orthorhombic CeFeGe$_2$ (Cmcm) by r2SCAN+rVV10 → unit cell volume (16 atoms) 287.3 Å³, volume per atom 17.95 Å³
orthorhombic Cs$_2$MnFeCl$_6$ (Amm2) by r2SCAN+rVV10 → unit cell volume (40 atoms) 1047 Å³
Cs3KAu2AsP (Pm) by GGA-PBEsol → unit cell volume 263.5 Å³, number of formula units Z 1
calcium niobium nitride (CaNbN2) (R-3m) by r²SCAN → unit cell volume (hexagonal axes) 145.2 Å³, number of formula units Z 3
tetragonal W$_3$V (P4/mmm) by TM → unit cell volume 60.88 Å³, number of atoms in the cell 4, volume per atom 15.22 Å³
hexagonal niobium(II) sulfide (P$\bar{6}$m2) by HSEsol → unit cell volume (2 atoms) 29.91 Å³, volume per atom 14.95 Å³
orthorhombic PtHfO$_4$ (Pmn2$_1$) by r²SCAN → unit cell volume (12 atoms) 139.8 Å³
orthorhombic Rb$_4$NiBi$_2$ (C222$_1$) by GGA-PBE → unit cell volume (Z = 4) 1252 Å³
orthorhombic In$_2$AlAs$_3$ (C222$_1$) by PET-OMat-S (machine-learned potential) → unit cell volume 657.0 Å³, number of atoms in the cell 24, volume per atom 27.38 Å³
tetragonal Ru$_2$Ni (I4/mmm) by r2SCAN+SOC → unit cell volume (Z = 2) 75.86 Å³
Sn2Bi2Te5 (Cm) by r²SCAN → unit cell volume (Z = 2) 638.4 Å³, volume per atom 35.47 Å³
orthorhombic Sr$_3$Au$_3$Zn$_8$ (Immm) by r²SCAN → unit cell volume 573.2 Å³, number of atoms in the cell 28, volume per atom 20.47 Å³
orthorhombic Sm$_2$UO$_6$ (Immm) by r²SCAN → unit cell volume 236.5 Å³, number of formula units Z 2
α″-Fe$_8$N by r²SCAN → unit cell volume (Z = 2) 202.0 Å³
tetragonal SrCuSb (P4/nmm) by MS-B86bl → unit cell volume 155.4 Å³, number of atoms in the cell 6, volume per atom 25.90 Å³
Co3Pt2Cu3Al8 (Pmm2) by GGA-PBEsol → unit cell volume 202.3 Å³, number of formula units Z 1
tetragonal Ag$_2$AlSn (P4/mmm) by r²SCAN → unit cell volume (4 atoms) 77.00 Å³
HgP2 (P21/c) by r²SCAN → unit cell volume 556.9 Å³, number of atoms in the cell 24
NbNiOs2 (P4/mmm) by r²SCAN → unit cell volume (Z = 1) 55.96 Å³
orthorhombic Au$_2$Cu$_2$SnBi (Cmmm) by PET-OMat-S (machine-learned potential) → unit cell volume 472.4 Å³, number of atoms in the cell 24, volume per atom 19.68 Å³
orthorhombic V$_2$WSi$_6$ (C222) by r²SCAN → unit cell volume 230.6 Å³, number of formula units Z 2, volume per atom 12.81 Å³
cubic indium orthovanadate (F$\bar{4}$3m) by r²SCAN → unit cell volume (Z = 4) 631.3 Å³
Hg3Se2Br2 (C2/m) by HSEsol → unit cell volume 1627 Å³, number of atoms in the cell 56
tetragonal manganese monotelluride (P4$_2$/mnm) by r²SCAN (remark: not the ground state) → unit cell volume 271.2 Å³, number of atoms in the cell 8